- Ti2TaO6 (P42nm): r2SCAN+U bulk modulus 229 GPa
- (101) CdMgP4Si2 surface (I-4, no. 82), terminated by a half layer of P, with Mg beneath, from the bulk band edges: HSE06 hybrid DFT surface electron affinity 3.27 eV
- Cu3Au-type InPt3: r2SCAN meta-GGA bulk modulus 220 GPa
- As2CsInZn (C2/m, no. 12): r2SCAN+rVV10 mean Bader charge (Cs) 0.75 e, mean Bader charge (Zn) 0.54 e, mean Bader charge (In) 0.75 e, mean Bader charge (As) -1.02 e
- BiLaO4 (P21/c, no. 14): r2SCAN meta-GGA electrons per atom (filled shells, La 5d) 1.1, band centre from the valence band top (filled shells, La 5d) -1.94 eV, electrons per atom (filled shells, La 4f) 0.2, band centre from the valence band top (filled shells, La 4f) -1.04 eV, electrons per atom (filled shells, Bi 6s) 1.0, band centre from the valence band top (filled shells, Bi 6s) -8.44 eV
- CuLa4Pd3 (Pmm2, no. 25): DFT-LDA density 8.23 g/cm³, energy above competing phases 13 meV/atom, states at Fermi level 0.89 per eV per atom
- Ca2Pd2Pt (Immm): r2SCAN meta-GGA interband ε2 (3 eV) 11, interband ε2 (5 eV) 5.5
- Sc2Ir5InB2 (P4/mbm): r2SCAN meta-GGA unscreened plasma energy of free electrons 1.64 eV, least unscreened plasma energy over polarisations 1.17 eV, lowest plasmon 20.32 eV, sunlight absorbed by an opaque piece 49 %, daylight through a 10 nm film 19 %, width of hyperbolic range 0.00 eV
- Ca3S2Te (Immm, no. 71): r2SCAN+rVV10 electron mass (along b) 0.33 m_e, electron mass (along a) 0.46 m_e, electron mass (along c) 0.50 m_e
- scheelite-type EuMoO4: r2SCAN meta-GGA energy of formation -2.77 eV per atom
- amorphous Si0.69Al0.13Zr0.12B0.06O0.97N0.62: r2SCAN+rVV10 (remark: a learned potential made the glass) density 3.071 g/cm³, Young's modulus 131.744 GPa, mean coordination of the cations 4.190, mean bond length 1.766 Å, formation energy -2.219 eV/atom
- H2HfS (R-3m, no. 166): rVV10 energy of formation -0.86 eV per atom
- AsNdORu (P4/nmm, no. 129): HSE06 hybrid DFT undoped Seebeck coefficient (300 K) 1 μV/K, undoped Seebeck coefficient (600 K) 2 μV/K, undoped Seebeck coefficient (900 K) 5 μV/K
- N2OSi2 (Cmc21, no. 36), N vacancy next to F replacing O: HSE06 hybrid DFT (remark: F_O–v_N(0) can rearrange into a lower defect; F_O–v_N can rearrange into a lower defect) metastable transition level above valence band (+1/0) 2.13 eV, metastable transition level below conduction band (+1/0) 4.47 eV
- Eu2H6Ir (Fm-3m, no. 225): r2SCAN meta-GGA site moments (Eu) 6.80 μB
- TaW2TcS8 (Cmcm): HSE06+D3 volume 16.9 Å³ per atom